{"compound": "CaNi4Sb12", "space_group": "Im-3", "method": "r²SCAN", "antimony electric field gradient (EFG) asymmetry parameter": 0.58, "absolute value of the nuclear quadrupole coupling constant of antimony [MHz]": 115, "highest NQR transition frequency for Sb [MHz]": 32.6}
{"compound": "MgTiPd2Cu2Al2", "space_group": "P-4m2", "method": "r²SCAN", "palladium electric field gradient (EFG) asymmetry parameter": 0.23, "absolute value of the nuclear quadrupole coupling constant of palladium [MHz]": 31.0, "highest NQR transition frequency for Pd [MHz]": 9.21, "main component V_zz of the EFG tensor at Cu [×10²¹ V/m²]": 1.32, "copper electric field gradient (EFG) asymmetry parameter": 0.25, "absolute value of the nuclear quadrupole coupling constant of copper [MHz]": 7.03}
{"compound": "Cr6AlSi", "space_group": "Pm-3", "method": "r²SCAN", "silicon electric field gradient (EFG) asymmetry parameter": 0.00}
{"compound": "CuMgIn2Te4", "space_group": "I-42m", "method": "r²SCAN+rVV10", "indium electric field gradient (EFG) asymmetry parameter": 0.00, "absolute value of the nuclear quadrupole coupling constant of indium [MHz]": 27.3, "highest NQR transition frequency for In [MHz]": 4.55, "main component V_zz of the EFG tensor at Te [×10²¹ V/m²]": 19.4, "tellurium electric field gradient (EFG) asymmetry parameter": 0.84}
{"compound": "Ru2Pt3", "space_group": "R-3m", "method": "r²SCAN", "ruthenium electric field gradient (EFG) asymmetry parameter": 0.00}
{"compound": "NbPdAu", "space_group": "I4mm", "method": "r²SCAN", "niobium electric field gradient (EFG) asymmetry parameter": 0.00, "main component V_zz of the EFG tensor at Pd [×10²¹ V/m²]": 1.56, "palladium electric field gradient (EFG) asymmetry parameter": 0.00}
{"compound": "La5InAl2", "space_group": "I4/mcm", "method": "r²SCAN", "indium electric field gradient (EFG) asymmetry parameter": 0.00}
{"compound": "MgVRh2", "space_group": "P4/mmm", "method": "r²SCAN", "rhodium electric field gradient (EFG) asymmetry parameter": 0.31}
{"compound": "hexagonal antiperovskite NaBa3N", "method": "r²SCAN+rVV10", "nitrogen electric field gradient (EFG) asymmetry parameter": 0.00, "absolute value of the nuclear quadrupole coupling constant of nitrogen [MHz]": 0.632, "highest NQR transition frequency for N [MHz]": 0.474}
{"compound": "ErIr3B2", "space_group": "P6/mmm", "method": "r²SCAN", "boron electric field gradient (EFG) asymmetry parameter": 0.00}
{"compound": "TaPt12Sn3", "space_group": "P4/mmm", "method": "r²SCAN", "tantalum electric field gradient (EFG) asymmetry parameter": 0.00}
{"compound": "ZrTiFe2", "space_group": "P4/mmm", "method": "r²SCAN", "iron electric field gradient (EFG) asymmetry parameter": 0.80}
{"compound": "Sr11In3Al4", "space_group": "Fm-3m", "method": "r²SCAN", "indium electric field gradient (EFG) asymmetry parameter": 0.00, "main component V_zz of the EFG tensor at Al [×10²¹ V/m²]": -1.58, "aluminum electric field gradient (EFG) asymmetry parameter": 0.00}
{"compound": "MoPd2Au2", "space_group": "P-3m1", "method": "r²SCAN", "molybdenum electric field gradient (EFG) asymmetry parameter": 0.00, "main component V_zz of the EFG tensor at Pd [×10²¹ V/m²]": 4.84, "palladium electric field gradient (EFG) asymmetry parameter": 0.00}
{"compound": "spinel HgCr2Se4", "method": "r²SCAN", "selenium electric field gradient (EFG) asymmetry parameter": 0.00}
{"compound": "Y3Rh2Ir7", "space_group": "R-3m", "method": "r²SCAN", "rhodium electric field gradient (EFG) asymmetry parameter": 0.00}
{"compound": "LaCu4Au8", "space_group": "I4/mmm", "method": "r²SCAN", "lanthanum electric field gradient (EFG) asymmetry parameter": 0.00, "main component V_zz of the EFG tensor at Cu [×10²¹ V/m²]": 2.96, "copper electric field gradient (EFG) asymmetry parameter": 0.56}
{"compound": "Nb2RuAu", "space_group": "P4/mmm", "method": "r²SCAN", "ruthenium electric field gradient (EFG) asymmetry parameter": 0.00}
{"compound": "BaMg2PdAl", "space_group": "P4/mmm", "method": "r²SCAN", "palladium electric field gradient (EFG) asymmetry parameter": 0.00, "absolute value of the nuclear quadrupole coupling constant of palladium [MHz]": 45.3, "highest NQR transition frequency for Pd [MHz]": 13.6, "main component V_zz of the EFG tensor at Al [×10²¹ V/m²]": -5.32, "aluminum electric field gradient (EFG) asymmetry parameter": 0.00, "absolute value of the nuclear quadrupole coupling constant of aluminum [MHz]": 18.9}
{"compound": "BaCa3F8", "space_group": "Pm-3m", "method": "r²SCAN", "fluorine electric field gradient (EFG) asymmetry parameter": 0.00}
{"compound": "HfRu2IrB", "space_group": "P4/mmm", "method": "r²SCAN", "hafnium electric field gradient (EFG) asymmetry parameter": 0.00, "ruthenium electric field gradient (EFG) asymmetry parameter": 0.90}
{"compound": "MgIn3Sn3", "space_group": "R-3", "method": "r²SCAN", "tin electric field gradient (EFG) asymmetry parameter": 0.71}
{"compound": "LiHg2IO6", "space_group": "R-3", "method": "r²SCAN", "oxygen electric field gradient (EFG) asymmetry parameter": 0.51, "absolute value of the nuclear quadrupole coupling constant of oxygen [MHz]": 8.21, "highest NQR transition frequency for O [MHz]": 2.35}
{"compound": "Gd2AuAl6Si4", "space_group": "R-3m", "method": "r²SCAN", "gadolinium electric field gradient (EFG) asymmetry parameter": 0.00}
{"compound": "LaI", "space_group": "P63/mmc", "method": "r²SCAN+rVV10", "lanthanum electric field gradient (EFG) asymmetry parameter": 0.00, "iodine electric field gradient (EFG) asymmetry parameter": 0.00}
{"compound": "Rb3NbPo4", "space_group": "I-43m", "method": "r²SCAN+rVV10", "polonium electric field gradient (EFG) asymmetry parameter": 0.00}
{"compound": "SnSb4Te7", "space_group": "P-3m1", "method": "r²SCAN+rVV10", "tin electric field gradient (EFG) asymmetry parameter": 0.00}
{"compound": "Ag2TaNbO6", "space_group": "P4/mmm", "method": "r²SCAN", "niobium electric field gradient (EFG) asymmetry parameter": 0.00, "absolute value of the nuclear quadrupole coupling constant of niobium [MHz]": 0.085, "highest NQR transition frequency for Nb [MHz]": 0.014}
{"compound": "Ba3SrS", "space_group": "Pm-3m", "method": "r²SCAN+rVV10", "barium electric field gradient (EFG) asymmetry parameter": 0.00}
{"compound": "BaMg4Mn6O15", "space_group": "Im-3m", "method": "r²SCAN+U", "manganese electric field gradient (EFG) asymmetry parameter": 0.00, "absolute value of the nuclear quadrupole coupling constant of manganese [MHz]": 15.8, "highest NQR transition frequency for Mn [MHz]": 4.73}
{"compound": "LaIrIn2Te", "space_group": "P4/mmm", "method": "r²SCAN+rVV10", "lanthanum electric field gradient (EFG) asymmetry parameter": 0.00, "main component V_zz of the EFG tensor at In [×10²¹ V/m²]": -52.0, "indium electric field gradient (EFG) asymmetry parameter": 0.02}